First-principles data

Li₂GaGeO₃N in No. 31
functional: HSE06
volume of the conventional unit cell (Z = 2): 172.0 Å³
volume per atom: 10.75 Å³

SrCaSn₂O₆ in No. 38
functional: HSE06
cell volume V: 253.8 Å³
number of formula units Z: 2
volume per atom: 12.69 Å³